First-principles data

Calculations on Ca$_4$Rh$_2$Ag (space group #139) with DFT-r2SCAN yield a CIE 1976 lightness of 79, a CIELAB a* (+ red, − green) of 0.00, a color parameter b* of 8 and a colour coordinate C* (CIELAB) of 8. With evGW0@r2SCAN, we obtain for potassium lead tribromide (KPbBr$_3$) (space group #167) a calculated energy band gap of 3.94 eV. Calculations on ScMg$_4$Zr (space group #47) with DFT-r2SCAN yield a mean Bader charge on scandium atoms of -0.26 e and a mean Bader charge on zirconium atoms of -2.79 e. With DFT-HSE06, we obtain for Ba(AsF$_6$)(BF$_4$) (space group #62) a calculated minimum direct band gap of 8.15 eV and a calculated fundamental gap including spin–orbit effects of 8.15 eV. With DFT-r2SCAN, we obtain for half-Heusler YPdBi (space group F-43m) a mean atomic volume of 24.9 Å³ per atom. With DFT-r2SCAN, we obtain for NaVF6 (space group C2/m) an E$_f$ of -3.03 eV atom⁻¹. Calculations on monoclinic europia with DFT-r2SCAN yield an E$_f$ of -3.11 eV atom⁻¹. As measured, it has a formation enthalpy of -1651.4 kJ/mol (monoclinic, 298 K). With r2SCAN+rVV10, we obtain for CuC$_5$N$_2$H$_5$I (space group #2) an energy cost of exfoliation per unit area (ΔE$_{exf}$) of 14.1 meV Å⁻², an exfoliation energy E$_{exf}$ of 27 meV per atom, a monolayer ionization energy of 4.38 eV and a monolayer electron affinity of 3.81 eV. Calculations on K$_4$CrNp$_3$S$_8$ (space group #166) with r2SCAN+rVV10 yield a calculated fundamental gap including spin–orbit effects of 0.00 eV. Calculations on Y$_3$Pd$_{20}$P$_6$ (space group #225) with DFT-r2SCAN (remark: metallic, and in good metals electrons carry most of the heat) yield an electronic thermal conductivity LσT at 300 K (Wiedemann–Franz) of 11 W/m·K, a bulk modulus divided by modulus of rigidity of 4.27, a P-wave velocity V$_P$ of 4.78 km s⁻¹, a transverse sound velocity of 2.02 km s⁻¹, an average sound velocity of 2.28 km s⁻¹, a Debye temperature (Θ$_D$) of 272 K and a minimum lattice thermal conductivity of 0.79 W/m·K. With DFT-r2SCAN, we obtain for B2 NaCl (space group Pm-3m) a per-atom electron population of the occupied Cl(3p) states of 5.8 and a centre of gravity of the occupied Cl 3p states with respect to the top of the valence band of -1.44 eV. With DFT-r2SCAN, we obtain for Lu$_2$Co$_2$Al (space group #71) a Bader volume averaged over Lu sites of 15.4 Å3, a Bader volume averaged over Co sites of 21.1 Å3 and a Bader volume averaged over Al sites of 14.3 Å3. Calculations on Sc$_2$NiCu$_6$ (space group #12) with DFT-r2SCAN yield a mean Bader charge on scandium atoms of 1.51 e, a mean Bader charge on nickel atoms of -0.68 e and a mean Bader charge on copper atoms of -0.39 e. With DFT-r2SCAN, we obtain for Zr2PtZn (space group P4/mmm) a 400–700 nm absorption cross section per volume of a sphere in water in the small-particle limit of 19 μm²/μm³ and a 700–1350 nm absorption cross section per volume of a sphere in water in the small-particle limit of 5.2 μm²/μm³. With DFT-HSE06, we obtain for the (201) surface of Sr6Sc2Al4O15 (space group C2) (ending in half a plane of SrO over SrAlO, from the bulk band edges) a surface electron affinity of 0.04 eV. Calculations on YNi$_4$Al (space group #65) with DFT-r2SCAN yield an Y 4d partial density of states at the Fermi level per eV per Y atom of 0.38, a Ni 3d partial density of states at the Fermi level per eV per Ni atom of 0.46 and an Al 3p partial density of states at the Fermi level per eV per Al atom of 0.22.